{"formula": "VRu2Zn", "sg": "Fm-3m", "xc": "r2SCAN", "absorption of a small sphere in water (400 to 700 nm) [μm²/μm³]": 5.3, "absorption of a small sphere in water (700 to 1350 nm) [μm²/μm³]": 2.0}
{"formula": "Sr2ZnO3", "sg": "Pnma", "case": "antisite strontium on the zinc sublattice", "xc": "r2SCAN with HSE06 band edges", "zero phonon line (electron capture at charge +1) [eV]": 3.71, "relaxation energy (electron capture at charge +1) [eV]": 0.86, "mean phonon energy (electron capture at charge +1) [meV]": 45, "lower bound on the Huang Rhys factor (electron capture at charge +1)": 18.9, "classical barrier to nonradiative capture (electron capture at charge +1) [eV]": 2.36, "emission peak if radiative (electron capture at charge +1) [eV]": 2.85}